Calculated properties

formula; symmetry; theory; distance to the convex hull [meV/atom]; E_coh [eV per atom]; mass per unit volume [g/cm^3]
C6H5N5; P-1; r2SCAN+rVV10; 261; 5.04; 1.61
olivine LiInGeO₄; -; DFT (r2SCAN); 0.0; 4.72; 5.25